DFT results

Within PBEsol, Pb$_4$SSe$_3$ (space group P4/mmm) is found to have a unit cell volume of 222.5 Å³ and a number of formula units Z of 1.
Within revPBE+D3, CeRhAs (space group Pnma) is found to have a unit cell volume (Z = 4) of 223.2 Å³.
AlScIn2N4 (space group Cmmm) was studied in LDA, where its unit cell volume equals 176.1 Å³ and its number of formula units Z equals 2.
Within MACE-MPA-0 (machine-learned potential), AsSi2TaO8 (space group I-4m2) is found to have a unit cell volume of 261.4 Å³ and a number of formula units Z of 2.
Within r2SCAN+rVV10, Ti10ON (space group P-1) is found to have a unit cell volume of 178.1 Å³ and a number of atoms in the cell of 12.
Within LDA, GaCuSeTe (space group I2$_1$2$_1$2$_1$) is found to have a unit cell volume (16 atoms) of 373.9 Å³.
Within HSE06, TiCu$_2$BaS$_4$ (space group P3$_1$21) is found to have a unit cell volume (Z = 3) of 534.0 Å³ and a volume per atom of 22.25 Å³.
Ga$_2$P$_2$Se$_3$Te$_3$ (space group P2/m) was studied in rVV10, where its unit cell volume equals 249.0 Å³ and its number of atoms in the cell equals 10.
Within r2SCAN, Ru$_2$TaMg (space group P4/mmm) is found to have a unit cell volume (4 atoms) of 61.21 Å³ and a volume per atom of 15.30 Å³.
Within PBEsol, AlMg (space group R$\bar{3}$m) is found to have a unit cell volume (hexagonal axes) of 114.9 Å³ and a number of formula units Z of 3.
ordered In$_{0.6}$Al$_{0.4}$Sb (space group I$\bar{4}$m2) was studied in r2SCAN+D3(BJ)-ATM, where its unit cell volume (20 atoms) equals 648.0 Å³ and its volume per atom equals 32.40 Å³.
AlPdY$_4$ (space group F$\bar{4}$3m) was studied in r2SCAN, where its unit cell volume (Z = 16) equals 2529 Å³ and its volume per atom equals 26.34 Å³.
Within EAM (force field), Mo$_9$Ta$_3$W$_4$ (space group Pm$\bar{3}$m) is found to have a unit cell volume of 258.2 Å³, a number of formula units Z of 1 and a volume per atom of 16.14 Å³.
Within r2SCAN, Ag$_3$LiY$_2$Ba$_2$ (space group I4mm) is found to have a unit cell volume (16 atoms) of 463.4 Å³.
Ga$_{12}$HgCs$_4$Sb$_6$P$_4$ (space group R3) was studied in r2SCAN, where its unit cell volume (hexagonal axes) equals 4301 Å³, its number of atoms in the cell equals 162 and its volume per atom equals 26.55 Å³.
SnCuBa (space group P4/nmm) was studied in PBEsol, where its unit cell volume equals 166.0 Å³, its number of atoms in the cell equals 6 and its volume per atom equals 27.67 Å³.
Within RPBE, ZrGeTe$_4$ (space group Cmc2$_1$) (remark: it relaxed far from the starting structure) is found to have a unit cell volume (24 atoms) of 999.6 Å³.
RuAl3Co2 (space group P3m1) was studied in PET-OMat-S (machine-learned potential), where its unit cell volume equals 82.68 Å³ and its number of formula units Z equals 1.
Within PET-MAD-S 1.6 (machine-learned potential), ScInS$_2$ (space group P2) is found to have a unit cell volume of 184.5 Å³ and a number of atoms in the cell of 8.
Within LDA, TaRuGe (space group P-6m2) is found to have a unit cell volume of 44.23 Å³, a number of formula units Z of 1 and a volume per atom of 14.74 Å³.
Mo$_2$V (space group I4/mmm) was studied in r2SCAN, where its unit cell volume (6 atoms) equals 88.86 Å³.
Within PBE, Al$_6$TaNb (space group C2/m) is found to have a unit cell volume of 255.5 Å³, a number of formula units Z of 2 and a volume per atom of 15.97 Å³.
Within TM, LiAlI4 (space group I-4) is found to have a unit cell volume (Z = 2) of 452.9 Å³.
Pb$_2$Ge$_4$SeTe$_5$ (space group C2/m) was studied in PBEsol, where its unit cell volume equals 657.0 Å³, its number of atoms in the cell equals 24 and its volume per atom equals 27.37 Å³.
AlCs$_3$O$_3$ (space group C2/m) was studied in r2SCAN, where its unit cell volume equals 638.7 Å³, its number of formula units Z equals 4 and its volume per atom equals 22.81 Å³.
Within BEEF-vdW, Ag2IrI6 (space group R-3) is found to have a unit cell volume (hexagonal axes, Z = 3) of 982.8 Å³.
Within optB86b-vdW, Al$_3$CuNiLiY$_3$ (space group P$\bar{6}$) is found to have a unit cell volume (Z = 1) of 173.2 Å³.
Within r2SCAN, Zn$_2$HgMgS$_4$ (space group R3m) is found to have a unit cell volume (hexagonal axes) of 524.3 Å³, a number of formula units Z of 3 and a volume per atom of 21.85 Å³.
Within r2SCAN, PbPtTi (space group F$\bar{4}$3m) is found to have a unit cell volume of 249.8 Å³ and a number of atoms in the cell of 12.
SrB$_2$O$_3$F$_2$ (space group P31m) was studied in HSE06, where its unit cell volume equals 80.21 Å³ and its number of atoms in the cell equals 8.
Within PBEsol, ScS (space group P63/mmc) is found to have a unit cell volume of 69.52 Å³ and a number of formula units Z of 2.
Within r2SCAN+D3(BJ), antiperovskite SnCa$_3$O (space group Pm$\bar{3}$m) is found to have a unit cell volume of 109.8 Å³ and a number of atoms in the cell of 5.